DFT results

Sc3Be4Ge2 (P-3m1)
functional: r2SCAN
net magnetic moment: 0.00 μB per atom

Cs5GdO4 (P42/n)
functional: PBE
net magnetic moment: 0.70 μB per atom